First-principles data

Task: estimate the r2SCAN meta-GGA result for PtZn₆Ga₁₂ [R3̄].
Answer: width of the hyperbolic frequency range 0.00 eV and interband ε2 averaged over 800–2500 nm 88

Q: What does r2SCAN meta-GGA give for Hf₃Ni₂Cu₃ [P6̄2m]?
A: The width of the hyperbolic frequency range is 0.00 eV and the interband ε2 averaged over 800–2500 nm is 47.

Q: What does r2SCAN meta-GGA give for HfTi₃C₂Sb₂ [P3m1]?
A: The width of the hyperbolic frequency range is 0.00 eV and the interband ε2 averaged over 800–2500 nm is 32.

Q: What does r2SCAN meta-GGA give for TiCu7Al5 [Imm2]?
A: The width of the hyperbolic frequency range is 0.00 eV and the interband ε2 averaged over 800–2500 nm is 45.

Q: What does r2SCAN meta-GGA give for CaNi₃Sn₂ [P6₃/mmc]?
A: The width of the hyperbolic frequency range is 0.00 eV and the interband ε2 averaged over 800–2500 nm is 19.

Q: What does r2SCAN meta-GGA give for BaPd₃Zn₉ [C2/m]?
A: The width of the hyperbolic frequency range is 0.00 eV and the interband ε2 averaged over 800–2500 nm is 54.

Task: estimate the r2SCAN meta-GGA result for Ag₅ZnAl [Cmcm].
Answer: width of the hyperbolic frequency range 0.00 eV and interband ε2 averaged over 800–2500 nm 42

Task: estimate the r2SCAN meta-GGA result for Sr₂AuSn [P2₁/m].
Answer: width of the hyperbolic frequency range 0.23 eV and interband ε2 averaged over 800–2500 nm 15

Q: What does r2SCAN meta-GGA give for LaPtAu₄ [R3m]?
A: The width of the hyperbolic frequency range is 0.00 eV and the interband ε2 averaged over 800–2500 nm is 26.

Task: estimate the r2SCAN meta-GGA result for Sc₃Zr₂Al₃ [Immm].
Answer: width of the hyperbolic frequency range 0.00 eV and interband ε2 averaged over 800–2500 nm 38

Q: What does r2SCAN meta-GGA give for Sc₅Mg₂Rh₂Ga [P4/mbm]?
A: The width of the hyperbolic frequency range is 0.00 eV and the interband ε2 averaged over 800–2500 nm is 37.

Task: estimate the r2SCAN meta-GGA result for Mg3Ag7Zn2 [I4/mmm].
Answer: width of the hyperbolic frequency range 0.00 eV and interband ε2 averaged over 800–2500 nm 14

Q: What does r2SCAN meta-GGA give for La₆AuZn₅ [Immm]?
A: The width of the hyperbolic frequency range is 0.00 eV and the interband ε2 averaged over 800–2500 nm is 33.

Q: What does r2SCAN meta-GGA give for BaPd₂Zn [Pmmn]?
A: The width of the hyperbolic frequency range is 0.30 eV and the interband ε2 averaged over 800–2500 nm is 23.

Task: estimate the r2SCAN meta-GGA result for YPt₄Ga₂Al [R3̄m].
Answer: width of the hyperbolic frequency range 0.00 eV and interband ε2 averaged over 800–2500 nm 46

Q: What does r2SCAN meta-GGA give for CaPt₂O₄ [P4₂/mmc]?
A: The width of the hyperbolic frequency range is 0.43 eV and the interband ε2 averaged over 800–2500 nm is 20.